glassy (SnO2)0.7(SiO2)0.3
functional: r2SCAN with HSE06's shift
remark: a learned potential made the glass
index of refraction at 633 nm: 1.906

glassy (In2O3)0.408(SnO2)0.394(MgO)0.197
functional: r2SCAN with HSE06's shift
remark: a learned potential made the glass
index of refraction at 633 nm: 2.079

glassy (ZnO)0.794(SiO2)0.148(Ga2O3)0.058
functional: r2SCAN with HSE06's shift
remark: a learned potential made the glass
index of refraction at 633 nm: 1.902